DFT results

[r2SCAN+rVV10] Sr6GaN [C2/m]: magnetic moment = 0.21 μB/atom
[r2SCAN meta-GGA] TiNi3Al4 [I4/mmm]: magnetic moment = 0.19 μB/atom
[r2SCAN meta-GGA] Fe2Co3 [R-3m]: magnetic moment = 2.27 μB/atom
[r2SCAN meta-GGA] Mn2P3 [C2/m]: magnetic moment = 0.00 μB/atom
[r2SCAN meta-GGA] Ti2Mn3Sb2 [R3m]: magnetic moment = 0.96 μB/atom
[HISS] Gd3Sc3TeO12 [R3]: magnetic moment = 1.11 μB/atom
[r2SCAN+U] Y2VO5 [C2/c]: magnetic moment = 0.12 μB/atom
[r2SCAN+rVV10] Dy12Ge5S28 [P1] (remark: 4f moments left out): magnetic moment = 0.00 μB/atom
[r2SCAN meta-GGA] Ce2CrN3 [Immm]: magnetic moment = 0.00 μB/atom
[r2SCAN+U] Sr2Ti2O5 [P4/mmm]: magnetic moment = 0.00 μB/atom
[r2SCAN meta-GGA] La2AgSi [Amm2]: magnetic moment = 0.19 μB/atom
[HISS] Co3Ag2Cu2 [I4mm], (100) surface plane, slab thickness = 5.3 Å: magnetic moment = 0.83 μB/atom
[r2SCAN meta-GGA] BaSnSb2S6 [P21/m]: magnetic moment = 0.00 μB/atom
[r2SCAN meta-GGA] LuMnGe2 [Cmmm]: magnetic moment = 0.00 μB/atom
[r2SCAN meta-GGA] Ti6CrSn2 [P-62m]: magnetic moment = 0.00 μB/atom
[r2SCAN+rVV10] Ba6PdP2N [P21/c]: magnetic moment = 0.10 μB/atom
[r2SCAN meta-GGA] Ti3ON [Pm]: magnetic moment = 0.00 μB/atom
[r2SCAN meta-GGA] SrV2O4Se2 [P4mm]: magnetic moment = 0.00 μB/atom
[r2SCAN+rVV10] Bi2GeTeO8 [P-1]: magnetic moment = 0.00 μB/atom
[r2SCAN meta-GGA] Ba12Lu22AgScO48 [P1]: magnetic moment = 0.00 μB/atom
[r2SCAN meta-GGA] full-Heusler Ni2HfSn: magnetic moment = 0.00 μB/atom
[r2SCAN meta-GGA] 3C-SiC [F-43m]: magnetic moment = 0.00 μB/atom
[r2SCAN meta-GGA] Sc5Pt3 [P4/ncc]: magnetic moment = 0.04 μB/atom
[optB86b-vdW] KBiTe [R-3m]: magnetic moment = 0.00 μB/atom
[DFT (PBEsol)] Hf4AuC2N [R-3m]: magnetic moment = 0.00 μB/atom
[r2SCAN meta-GGA] LaY3 [P-6m2]: magnetic moment = 0.10 μB/atom
[r2SCAN meta-GGA] alpha-CaF2: magnetic moment = 0.00 μB/atom
[r2SCAN meta-GGA] Zr2VRh [P4/mmm]: magnetic moment = 0.00 μB/atom
[r2SCAN meta-GGA] PbNb(PO4)2 [C2/m]: magnetic moment = 0.00 μB/atom
[r2SCAN meta-GGA] Zr2V3Ru [P63/mmc]: magnetic moment = 0.00 μB/atom
[r2SCAN+rVV10] Nd7Th [Fm-3m] (remark: 4f moments left out): magnetic moment = 0.00 μB/atom
[r2SCAN meta-GGA] Ta4FeGe [P4/mcc]: magnetic moment = 0.00 μB/atom